Simulation summary

Pd6S [R-3m] was studied in PET-OMat-S (machine-learned potential), where its unit cell volume (hexagonal axes, 21 atoms) equals 319.6 Å³ and its volume per atom equals 15.22 Å³.
Within PBEsol, Ru3Ir2Co2 [R-3m] is found to have a volume of the unit cell (hexagonal axes) of 270.1 Å³ and a number of atoms in the cell of 21.
Sc2HfIn [P4/mmm] was studied in PBEsol, where its unit cell volume equals 87.93 Å³ and its number of formula units Z equals 1.
Within PBEsol, Cu2Co2TiSnSe8 [C2/m] is found to have a unit cell volume of 545.1 Å³, a number of formula units Z of 2 and a volume per atom of 19.47 Å³.
Within r²SCAN, Ga2PSb [P3m1] is found to have a unit cell volume of 195.2 Å³, a number of formula units Z of 2 and a volume per atom of 24.40 Å³.
Within r²SCAN, Ca4Ir8As7 [P21/m] is found to have a unit-cell volume of 707.9 Å³ and a number of formula units Z of 2.
Within r2SCAN+D3(BJ), perovskite KZnF3 [Pm-3m] is found to have a cell volume V (5 atoms) of 65.53 Å³.
Within r2SCAN+U, KCuCr2O8 [C2/m] is found to have a unit cell volume (24 atoms) of 345.4 Å³ and a volume per atom of 14.39 Å³.
Within r²SCAN, Ti3Si [Pm-3n] is found to have a unit cell volume of 124.2 Å³ and a number of formula units Z of 2.
GeSi2C3 [Cm] was studied in r²SCAN, where its unit-cell volume (Z = 2) equals 135.9 Å³.
Within PBEsol, Sn6Te4Se [C2] is found to have a unit-cell volume of 644.0 Å³ and a number of atoms in the cell of 22.
Within SevenNet-l3i5 (machine-learned potential), Mn5Co6Al [Cmmm] is found to have a volume of the conventional unit cell of 280.6 Å³ and a number of formula units Z of 2.
Within r2SCAN+rVV10, Rb2Hg3Se4 [Ibam] is found to have a unit-cell volume of 1094 Å³ and a number of formula units Z of 4.
Zr2BN [Cmcm] was studied in r²SCAN, where its unit cell volume equals 206.2 Å³ and its number of formula units Z equals 4.
Within PBE, Nb [Im-3m] is found to have a volume of the unit cell (2 atoms) of 36.21 Å³.
Ga2SiSe [I-42d] was studied in LDA, where its unit-cell volume (16 atoms) equals 364.5 Å³ and its volume per atom equals 22.78 Å³.
Within PBE, PbCaSn2O6 [P4/mmm] is found to have a unit cell volume (Z = 1) of 136.9 Å³ and a volume per atom of 13.69 Å³.
Ge3Hf3N8 [Pm] was studied in MACE-MPA-0 (machine-learned potential), where its unit-cell volume (14 atoms) equals 200.9 Å³ and its volume per atom equals 14.35 Å³.
Within PBEsol, WPd8 [I4/mmm] is found to have a unit-cell volume (18 atoms) of 262.5 Å³.
NaYbAsS4 [Ama2] was studied in r²SCAN, where its volume of the conventional unit cell (28 atoms) equals 636.4 Å³.
Hf4CoSi [I422] was studied in GAM, where its volume of the unit cell equals 216.0 Å³, its number of formula units Z equals 2 and its volume per atom equals 18.00 Å³.
Within MEAM (force field), MnFe2Co [P4mm] is found to have a unit cell volume (Z = 1) of 46.55 Å³.
Na2Ti6O13 [C2/m] was studied in HSE06+D3, where its unit cell volume equals 495.2 Å³, its number of formula units Z equals 2 and its volume per atom equals 11.79 Å³.
Within rev-vdW-DF2, CuGe2ZrO5 [P3m1] is found to have a unit cell volume of 134.0 Å³ and a number of atoms in the cell of 9.